Simulation summary

Calculations on a neutral vacant phosphorus site (site 2 of 4) in ordered In₀.₆₂₅Ga₀.₃₇₅P₀.₅As₀.₅ (R3m) (48-atom supercell, referenced to the pure elements) with GGA-PBEsol yield a defect formation energy of 2.7 eV. Calculations on SrFe₂IrO₆(O₂) (P1̄) with r²SCAN+U yield a ρ_calc of 5.84 g/cc.